First-principles data

compound & space group & system & functional & result \\
\hline
TlNbOBr$_4$ & C2 & at 3 GPa & r2SCAN+rVV10 & maximum first-shell bond length around niobium 1.781 angstrom; volumetric change -9.597 % \\
Li2B6O9F2 & Cc & interstitial H, in the growth that favours it most & r2SCAN with HSE06 band edges & defect formation energy at the valence band maximum (q = +1) -2.21 eV; defect formation energy at the valence band maximum (q = -1) 6.56 eV \\
SrLa$_2$Fe$_6$Si$_6$ & I4/mmm & - & DFT-r2SCAN & Si 3p electron count per atom (filled states) 3.2; band center ε_3p − E$_F$ of occupied Si states -2.90 eV \\
ordered K$_{0.5}$Rb$_{1.5}$PdH$_2$ & Amm2 & - & rev-vdW-DF2 & calculated band gap 0.9 eV \\